Simulation summary

formula	symmetry	functional	spread of the absorption onset energy E_onset between polarisations [eV]	ε∞ (IPA)	linear absorption coefficient at a wavelength of 589 nm [per μm]	theoretical maximum solar cell efficiency for a film 50 nm thick [%]
rhombohedral Sc3VO6	R-3	r2SCAN+U with independent particles and r2SCAN+U's gap	0.02	4.62	0.09	1.6
tetragonal Zn3CoFe8O16	P-4m2	r2SCAN+U with independent particles and r2SCAN+U's gap	0.39	5.20	0.57	3.9